Task: estimate the DFT (r2SCAN) result for amorphous Co65Ta10B25 alloy (at.%) (remark: a learned potential made the glass).
Answer: density d 9.69 g cm⁻³

Q: What does r2SCAN+U give for CoLi2O2 [P42/nmc]?
A: The ρ_calc is 3.57 g cm⁻³ and the E_compound − E_competing phases is 19 meV/atom.

Q: What does r2SCAN+rVV10 give for CrN4H12ICl2 [C2/m]?
A: The ρ_calc is 2.29 g cm⁻³, the E_compound − E_competing phases is -6 meV/atom and the cohesive energy is 3.44 eV atom⁻¹.

Q: What does r2SCAN+rVV10 give for a-(Al2O3)0.397(Ta2O5)0.328(HfO2)0.276 (remark: a learned potential made the glass)?
A: The density d is 6.47 g cm⁻³.

Q: What does DFT (PBEsol) give for V9Te8 [P1]?
A: The ρ_calc is 7.272 g cm⁻³, the average nearest-neighbor distance is 2.564 Å, the cell length a is 6.995 Å, the unit cell dimension b is 7.098 Å, the unit-cell parameter c is 7.352 Å and the average nearest-neighbor distance around Te (CN = 5) is 2.721 Å.

Q: What does DFT (r2SCAN) give for AgGeSb [P63mc]?
A: The ρ_calc is 7.118 g cm⁻³, the average nearest-neighbor distance is 2.792 Å, the cell length a is 4.067 Å, the unit-cell parameter c is 9.843 Å and the avg. NN distance at the Ag site (7 neighbors) is 2.937 Å.

Q: What does DFT (r2SCAN) give for Cu2SiO5 [P-1]?
A: The ρ_calc is 4.24 g cm⁻³, the E_compound − E_competing phases is 86 meV/atom, the cohesive energy is 4.77 eV atom⁻¹ and the N(E_F) is 0.11 per eV per atom.

Q: What does DFT (r2SCAN) give for In5Ge3 [P-3]?
A: The ρ_calc is 6.42 g cm⁻³, the cohesive energy is 2.93 eV atom⁻¹ and the N(E_F) is 0.29 per eV per atom.

Task: estimate the DFT (r2SCAN) result for In3BN2SbP [Cm].
Answer: ρ_calc 5.942 g cm⁻³, average nearest-neighbor distance 2.020 Å, cell length a 13.52 Å, unit cell dimension b 3.771 Å, unit-cell parameter c 6.495 Å and β angle of the conventional unit cell 115.2 °

Q: What does DFT (r2SCAN) give for amorphous Fe57B23Nb11Mo9 (remark: a learned potential made the glass)?
A: The volumetric mass density is 7.723 g cm⁻³ and the energy of formation ΔE_f is 0.022 eV atom⁻¹.

Task: estimate the DFT (r2SCAN) result for amorphous Fe66Zr17Ga10Mo7 alloy (at.%) (remark: a learned potential made the glass).
Answer: density d 7.68 g cm⁻³

Task: estimate the r2SCAN+rVV10 result for a-Ge32Sb32Se36 (at.%) (remark: a learned potential made the glass).
Answer: density d 5.31 g cm⁻³

Q: What does r2SCAN+rVV10 give for amorphous Ge45S55 (remark: a learned potential made the glass)?
A: The density d is 3.41 g cm⁻³.

Q: What does DFT (r2SCAN) give for HgTi3C2 [P63/mmc]?
A: The ρ_calc is 7.73 g cm⁻³, the E_compound − E_competing phases is -14 meV/atom, the cohesive energy is 5.77 eV atom⁻¹ and the N(E_F) is 0.34 per eV per atom.

Task: estimate the r2SCAN+rVV10 result for a-Ge44Si23Se33 (at.%) (remark: a learned potential made the glass).
Answer: density d 4.28 g cm⁻³

Task: estimate the r2SCAN+rVV10 result for Os2MoMg [Fm-3m].
Answer: ρ_calc 14.23 g cm⁻³, E_compound − E_competing phases 117 meV/atom, cohesive energy 6.19 eV atom⁻¹ and N(E_F) 0.197 per eV per atom